Calculated properties

compound & space group & theory & result \\
\hline
trigonal In2AlN3 & P3m1 & PET-MAD-S 1.6 (machine-learned potential) & volume of the unit cell (Z = 1) 82.75 Å³ \\
tetragonal Ca4Zn2N2BiSb & I4/mmm & PET-OMAD-S (machine-learned potential) & volume of the unit cell 392.7 Å³; number of atoms in the cell 20; volume per atom 19.63 Å³ \\
monoclinic TlGaSeTe & Cm & rev-vdW-DF2 & volume of the unit cell 226.4 Å³; number of atoms in the cell 8; volume per atom 28.30 Å³ \\
IrSbS & Pca21 & r2SCAN & volume of the unit cell (Z = 4) 224.2 Å³ \\